DFT results

| formula | space group | method | largest lasting moment of a d shell in the paramagnet [μB] | largest instantaneous moment of a d shell [μB] | mass enhancement of the quasiparticles |
|---|---|---|---|---|---|
| Pt3Ni3Cd2 | Pmmm | PBEsol+DMFT | 0.528 | 1.031 | 2.547 |
| TiIrRhIn | I-4m2 | PBEsol+DMFT | 0.081 | 1.520 | 1.100 |